Simulation summary

r2SCAN+rVV10 gives TiS2Cl2 in No. 12 a mdh* of 6.5 m_0, a Nv at 300 K of 4.2e+20 per cm³ and a VB1–VB2 splitting of 0.55 eV. r2SCAN+rVV10 predicts that Cu3(TeO3)2Br2 in No. 12 has a mdh* of 5.0 m_0, a Nv at 300 K of 2.8e+20 per cm³ and an E(VB) − E(VB−1) in the spin channel of the valence-band maximum of 0.02 eV. r2SCAN+rVV10 predicts that CsGeH in No. 11 has a mdh* of 1.3 m_0, a Nv at 300 K of 3.7e+19 per cm³ and a VB1–VB2 splitting of 0.86 eV. r2SCAN+rVV10 predicts that (NH4)2Mg3(SO4)3(OH)2·2H2O in No. 36 has a mdh* of 9.0 m_0, a Nv at 300 K of 6.7e+20 per cm³ and a VB1–VB2 splitting of 0.00 eV. r2SCAN+rVV10 predicts that CeTe2Br2 in No. 12 has a mdh* of 6.2 m_0, a Nv at 300 K of 3.9e+20 per cm³ and an E(VB) − E(VB−1) in the spin channel of the valence-band maximum of 0.00 eV. r2SCAN+rVV10 gives ErIBr2 in No. 12 a mdh* of 1.6 m_0, a Nv at 300 K of 4.9e+19 per cm³ and a VB1–VB2 splitting of 0.07 eV. r2SCAN+rVV10 predicts that Ba4In2O7 in Cmcm has a mdh* of 10 m_0, a Nv at 300 K of 8e+20 per cm³ and a VB1–VB2 splitting of 0.00 eV. r2SCAN+rVV10 predicts that InICl2 in P-1 has a mdh* of 4.9 m_0, a Nv at 300 K of 2.7e+20 per cm³ and a VB1–VB2 splitting of 0.01 eV. r2SCAN+rVV10 gives pentahydroborite (CaB2O(OH)6·2H2O) a mdh* of 11 m_0, a Nv at 300 K of 9.7e+20 per cm³ and a VB1–VB2 splitting of 0.05 eV. r2SCAN+rVV10 predicts that PbH4Se in No. 63 has a mdh* of 2.4 m_0, a Nv at 300 K of 9.4e+19 per cm³ and a VB1–VB2 splitting of 0.50 eV. r2SCAN+rVV10 predicts that K(NH3)OH in C2/m has a mdh* of 20 m_0, a Nv at 300 K of 2.3e+21 per cm³ and a VB1–VB2 splitting of 0.00 eV. r2SCAN+rVV10 predicts that Bi2O3 in No. 60 has a mdh* of 3.6 m_0, a Nv at 300 K of 1.7e+20 per cm³ and a VB1–VB2 splitting of 0.00 eV. r2SCAN+rVV10 gives K(H2S)(SH) in Cmc21 a mdh* of 4.1 m_0, a Nv at 300 K of 2.1e+20 per cm³ and a VB1–VB2 splitting of 0.10 eV.